Computed values

## K2Fe2NpO6 (space group Cm, no. 8)
r2SCAN+U results
Vzz at the K nucleus: -4.60 ×10²¹ V/m²
(Vxx − Vyy)/Vzz at the K site: 0.32
abs(CQ) for K: 6.71 MHz
highest nuclear quadrupole resonance frequency of potassium: 3.42 MHz
Vzz at the Fe nucleus: 14.0 ×10²¹ V/m²
(Vxx − Vyy)/Vzz at the Fe site: 0.43

## HfNb2TaC4 (space group Pmm2)
PET-OMat-S (machine-learned potential) results
incompressibility: 276 GPa

## aluminum monotelluride (AlTe) (space group P63/mmc, no. 194), holes
HSE06+SOC results
thermopower at room temperature for a doping level of 1e+18 cm⁻³: 413 μV K⁻¹
thermopower at room temperature for a doping level of 1e+19 cm⁻³: 222 μV K⁻¹
thermopower at room temperature for a doping level of 1e+20 cm⁻³: 76 μV K⁻¹

## CaMg3Cu2 (space group P6/mmm, no. 191)
DFT (r2SCAN) results
CIE 1976 lightness: 91
CIELAB red-green coordinate a*: -1
b* value: 8
CIELAB chroma C*: 8

## MnFeAl2 (space group Fm-3m, no. 225), no spin
DFT (r2SCAN) results
density ρ: 5.81 g/cm3
atomisation energy per atom: 3.70 eV per atom
electronic density of states at the Fermi level N(EF): 1.688 per eV per atom

## La2FeIr3As4 (space group P-4m2)
DFT (r2SCAN) results
mean La Bader volume: 20.6 Å^3
mean Fe Bader volume: 13.4 Å^3
mean Ir Bader volume: 21.1 Å^3
mean As Bader volume: 17.5 Å^3

## NiSi on AlN(0001)
r2SCAN with HSE06 band edges results
remark: this method failed its lab check
n-type SBH: 2.63 eV
p-type SBH: 2.97 eV

## Y6Ge2As3Te (space group C2/m, no. 12)
r2SCAN+rVV10 results
CIE 1976 lightness: 63
CIELAB red-green coordinate a*: 2
b* value: -2
CIELAB chroma C*: 3

## Pr3VO7 (space group P63, no. 173)
hybrid DFT (HSE06) results
remark: 4f levels left out
theoretical minimum direct band gap: 4.12 eV
theoretical energy gap including spin-orbit interaction: 4.12 eV

## SrTa2O3(PO4)2 (space group R-3m, no. 166), holes
r2SCAN+SOC results
maximum power factor per unit relaxation time (PF/τ) at room temperature: 25 ×10¹⁰ W/(m K² s)
maximum power factor per unit relaxation time (PF/τ) at 600 K: 26 ×10¹⁰ W/(m K² s)
maximum power factor per unit relaxation time (PF/τ) at 900 K: 28 ×10¹⁰ W/(m K² s)

## VMoSi (space group Ima2, no. 46)
PET-MAD-S 1.6 (machine-learned potential) results
GH: 117.0 GPa
VRH-averaged elastic modulus E: 293.2 GPa
ν (Hill average): 0.253
polycrystalline P-wave velocity: 7.074 km/s
transverse sound velocity vt of the polycrystalline aggregate: 4.069 km/s
Debye temperature ΘD from the average sound velocity: 562.2 K

## IrIn2BiO8 (space group Cmmm, no. 65), (010) facet, 10.4 Å film
mBEEF results
remark: not the ground state
magnetization M: 0.16 μB/atom